Calculated properties

At the r²SCAN level, lanthanum gallate (Pm-3m, cubic) (remark: has imaginary modes) shows a most negative phonon frequency of -202 cm^-1, a maximum phonon wavenumber of 799 cm^-1 and a zone-center wavenumber νLO of the highest longitudinal mode of 716 cm^-1.

According to r²SCAN, strontium stannate (Imma, orthorhombic) (remark: has imaginary modes) has a most negative phonon frequency of -68 cm^-1 and a maximum phonon wavenumber of 764 cm^-1.

According to r²SCAN+rVV10, ordered SnTe0.25Se0.25S0.5 (P2/m, monoclinic) (remark: has imaginary modes) has a most negative phonon frequency of -80 cm^-1.

At the r²SCAN level, S1 Sc1 Se1 (P21, monoclinic) (remark: has imaginary modes) shows a most negative phonon frequency of -260 cm^-1.

According to r²SCAN, Ba1 O7 P2 Pd1 (Pnma, orthorhombic) (remark: has imaginary modes) has a most negative phonon frequency of -21 cm^-1, a maximum phonon wavenumber of 1253 cm^-1 and a zone-center wavenumber νLO of the highest longitudinal mode of 1253 cm^-1.

According to r²SCAN, Al1 F6 In1 Zn1 (Imma, orthorhombic) (remark: has imaginary modes) has a most negative phonon frequency of -45 cm^-1, a maximum phonon wavenumber of 702 cm^-1 and a zone-center wavenumber νLO of the highest longitudinal mode of 688 cm^-1.

According to r²SCAN, Th2Ta6O19 (P63/mcm) (remark: has imaginary modes) has a most negative phonon frequency of -59 cm^-1 and a maximum phonon wavenumber of 984 cm^-1.

At the r²SCAN level, Ba3Gd4O9 (R32) (remark: has imaginary modes) shows a most negative phonon frequency of -24 cm^-1 and a maximum phonon wavenumber of 644 cm^-1.

At the r²SCAN+rVV10 level, S4 Te3 Y4 (C2/m, monoclinic) (remark: has imaginary modes) shows a most negative phonon frequency of -8 cm^-1, a maximum phonon wavenumber of 331 cm^-1 and a zone-center wavenumber νLO of the highest longitudinal mode of 328 cm^-1.

According to r²SCAN, O5 Sr3 Ti1 (I4/mcm, tetragonal) (remark: has imaginary modes) has a most negative phonon frequency of -131 cm^-1, a maximum phonon wavenumber of 848 cm^-1 and a zone-center wavenumber νLO of the highest longitudinal mode of 847 cm^-1.

According to r²SCAN, LiBa4Pu3O12 (C2/m) (remark: has imaginary modes) has a most negative phonon frequency of -179 cm^-1 and a maximum phonon wavenumber of 723 cm^-1.

According to r²SCAN, ordered Mg0.5Zn0.5SO4 (P21/c, monoclinic) (remark: has imaginary modes) has a most negative phonon frequency of -45 cm^-1, a maximum phonon wavenumber of 1274 cm^-1 and a zone-center wavenumber νLO of the highest longitudinal mode of 1274 cm^-1.

According to r²SCAN, LiB (P63/mmc) (remark: has imaginary modes) has a most negative phonon frequency of -99 cm^-1 and a maximum phonon wavenumber of 1457 cm^-1.

At the r²SCAN level, Sr2CaRuO6 (I4/m) (remark: has imaginary modes) shows a most negative phonon frequency of -18 cm^-1.

According to r²SCAN, Ag1 Dy1 Se2 (I41md, tetragonal) (remark: has imaginary modes) has a most negative phonon frequency of -51 cm^-1, a maximum phonon wavenumber of 218 cm^-1 and a zone-center wavenumber νLO of the highest longitudinal mode of 218 cm^-1.

At the r²SCAN level, ordered MgIn0.5Al0.5F4 (C2/m, monoclinic) (remark: has imaginary modes) shows a most negative phonon frequency of -60 cm^-1, a maximum phonon wavenumber of 732 cm^-1 and a zone-center wavenumber νLO of the highest longitudinal mode of 732 cm^-1.

At the r²SCAN level, Ag2 O9 P3 (P63/mcm, hexagonal) (remark: has imaginary modes) shows a most negative phonon frequency of -67 cm^-1.

At the r²SCAN level, LaAlMoO6 (P312) (remark: has imaginary modes) shows a most negative phonon frequency of -40 cm^-1 and a maximum phonon wavenumber of 798 cm^-1.

According to r²SCAN+rVV10, S8 Sb3 Tl3 Zr1 (R-3m, rhombohedral) (remark: has imaginary modes) has a most negative phonon frequency of -34 cm^-1 and a maximum phonon wavenumber of 294 cm^-1.

According to r²SCAN, SrSiS3 (C2/m) (remark: has imaginary modes) has a most negative phonon frequency of -45 cm^-1, a maximum phonon wavenumber of 643 cm^-1 and a zone-center wavenumber νLO of the highest longitudinal mode of 643 cm^-1.

At the r²SCAN+rVV10 level, Hf1 S5 Y2 (Cmcm, orthorhombic) (remark: has imaginary modes) shows a most negative phonon frequency of -39 cm^-1, a maximum phonon wavenumber of 430 cm^-1 and a zone-center wavenumber νLO of the highest longitudinal mode of 430 cm^-1.

According to r²SCAN, Hf1 La2 N2 S2 (I4/mmm, tetragonal) (remark: has imaginary modes) has a most negative phonon frequency of -164 cm^-1, a maximum phonon wavenumber of 843 cm^-1 and a zone-center wavenumber νLO of the highest longitudinal mode of 663 cm^-1.

At the r²SCAN+rVV10 level, C6H6Cl2FeN2S2 (C2/c, monoclinic) (remark: has imaginary modes) shows a most negative phonon frequency of -154 cm^-1 and a maximum phonon wavenumber of 3240 cm^-1.

At the r²SCAN level, lithium orthoniobate (I4/mmm, tetragonal) (remark: has imaginary modes) shows a most negative phonon frequency of -152 cm^-1, a maximum phonon wavenumber of 831 cm^-1 and a zone-center wavenumber νLO of the highest longitudinal mode of 831 cm^-1.

According to r²SCAN+rVV10, tellurium dioxide (Pmc21, orthorhombic) (remark: has imaginary modes) has a most negative phonon frequency of -93 cm^-1, a maximum phonon wavenumber of 811 cm^-1 and a zone-center wavenumber νLO of the highest longitudinal mode of 794 cm^-1.